Simulation summary

| Formula | Symmetry | Theory | Result |
|---|---|---|---|
| Ag2HfI8 | C2/m | r²SCAN+rVV10 | EFG Vzz (Ag) 11.3 ×10²¹ V/m²; ηQ(Ag) 0.20; EFG Vzz (Hf) -8.51 ×10²¹ V/m²; ηQ(Hf) 0.70; size of the Hf NMR quadrupolar coupling CQ 693 MHz; highest zero-field quadrupole resonance frequency of the Hf nuclei 141 MHz |
| LiCu(SO4)(OH) | P21/m | r²SCAN+U | EFG Vzz (S) 3.18 ×10²¹ V/m²; ηQ(S) 0.33; size of the S NMR quadrupolar coupling CQ 5.34 MHz; highest zero-field quadrupole resonance frequency of the S nuclei 2.72 MHz |
| AgInGeS4 | I-4 | r²SCAN | EFG Vzz (Ge) -0.73 ×10²¹ V/m²; ηQ(Ge) 0.00; size of the Ge NMR quadrupolar coupling CQ 3.48 MHz; highest zero-field quadrupole resonance frequency of the Ge nuclei 0.581 MHz; EFG Vzz (S) 12.2 ×10²¹ V/m²; ηQ(S) 0.93 |
| Cs2SrCu2Cl6 | C2/m | r²SCAN+rVV10 | EFG Vzz (Cs) 0.78 ×10²¹ V/m²; ηQ(Cs) 0.96; size of the Cs NMR quadrupolar coupling CQ 0.065 MHz; highest zero-field quadrupole resonance frequency of the Cs nuclei 0.012 MHz; EFG Vzz (Sr) -2.12 ×10²¹ V/m²; ηQ(Sr) 0.49 |
| CaTi4O8 | P-1 | r²SCAN+U | EFG Vzz (Ca) -4.46 ×10²¹ V/m²; ηQ(Ca) 0.08; size of the Ca NMR quadrupolar coupling CQ 4.40 MHz; highest zero-field quadrupole resonance frequency of the Ca nuclei 0.943 MHz |
| C5H12MgN2O9 | P-1 | r²SCAN+rVV10 | EFG Vzz (Mg) 0.81 ×10²¹ V/m²; ηQ(Mg) 0.40; size of the Mg NMR quadrupolar coupling CQ 3.92 MHz; highest zero-field quadrupole resonance frequency of the Mg nuclei 1.14 MHz |
| ScTe2 | Cmcm | r²SCAN+rVV10 | EFG Vzz (Sc) -0.63 ×10²¹ V/m²; ηQ(Sc) 0.71; size of the Sc NMR quadrupolar coupling CQ 3.36 MHz; highest zero-field quadrupole resonance frequency of the Sc nuclei 0.681 MHz |
| Sc5Pd2Au | I4/mcm | r²SCAN | EFG Vzz (Pd) -8.26 ×10²¹ V/m²; ηQ(Pd) 0.44; size of the Pd NMR quadrupolar coupling CQ 132 MHz; highest zero-field quadrupole resonance frequency of the Pd nuclei 38.2 MHz |
| Ca5Ag2Au2 | Cmce | r²SCAN | EFG Vzz (Ag) -1.08 ×10²¹ V/m² |
| Rb3LaTe2O9 | P63/mmc | r²SCAN | EFG Vzz (La) 3.70 ×10²¹ V/m²; ηQ(La) 0.00; size of the La NMR quadrupolar coupling CQ 18.4 MHz; highest zero-field quadrupole resonance frequency of the La nuclei 3.94 MHz; EFG Vzz (Te) 2.51 ×10²¹ V/m²; ηQ(Te) 0.00 |
| K3MoF6 | Fm-3m | r²SCAN+U | EFG Vzz (Mo) 0.00 ×10²¹ V/m²; EFG Vzz (F) 5.42 ×10²¹ V/m²; ηQ(F) 0.00 |
| La10Ge3Bi3 | P-62m | r²SCAN | EFG Vzz (Ge) 5.26 ×10²¹ V/m²; ηQ(Ge) 0.75; size of the Ge NMR quadrupolar coupling CQ 24.9 MHz; highest zero-field quadrupole resonance frequency of the Ge nuclei 3.96 MHz; EFG Vzz (Bi) 18.5 ×10²¹ V/m²; ηQ(Bi) 0.04 |